Compound	Symmetry	Functional	Result
Ni3Os2O8	P1, #1	r2SCAN+U	unit cell volume 134.2 Å³; number of atoms in the cell 13
Hf2WMoN4	C2/m, #12	DFT-PBEsol	conventional cell volume 170.8 Å³; number of atoms in the cell 16
Ca3In2Ge	Cmmm	rev-vdW-DF2	unit cell volume (12 atoms) 320.9 Å³
ZrW2TiSi4	Pm, #6	AM05	cell volume 118.5 Å³; number of formula units Z 1
copper indium disulfide	P63/mmc, #194	r2SCAN+D4	volume of the conventional unit cell (8 atoms) 179.9 Å³; volume per atom 22.49 Å³
Si5Se6	C2/m	DFT-r2SCAN	conventional cell volume (Z = 2) 459.8 Å³
CsW2O6	Fd-3m	PET-OMat-S (machine-learned potential)	unit cell volume 1163 Å³; number of atoms in the cell 72; volume per atom 16.15 Å³
CuFeV2O7	C2, #5	MACE-MPA-0 (machine-learned potential)	conventional cell volume 279.6 Å³; number of atoms in the cell 22; volume per atom 12.71 Å³
garnet-type Ca3Tm2Ge3O12	-	DFT-r2SCAN	unit cell volume 2064 Å³; number of atoms in the cell 160; volume per atom 12.90 Å³
Li2BiSbSe4	P2/m, #10	MACE-MPA-0 (machine-learned potential)	volume of the unit cell (Z = 1) 192.7 Å³
Cs2AgNbSe4	Fddd, #70	r2SCAN+rVV10	unit cell volume (64 atoms) 3197 Å³
CrCoCl6	R3, #146	rev-vdW-DF2	cell volume (hexagonal axes, Z = 3) 498.7 Å³
Zr4PtCu	Cmmm	optPBE-vdW	volume of the unit cell 240.3 Å³; number of formula units Z 2
Ti6CrIr5	Cmmm, #65	PET-OMat-S (machine-learned potential)	volume of the conventional unit cell 355.6 Å³; number of atoms in the cell 24; volume per atom 14.82 Å³
Fe2IrPd	R-3m	DFT-r2SCAN	unit cell volume (hexagonal axes) 162.1 Å³; number of atoms in the cell 12; volume per atom 13.51 Å³
VGe	P213, #198	DFT-r2SCAN	cell volume V 113.5 Å³; number of formula units Z 4; volume per atom 14.19 Å³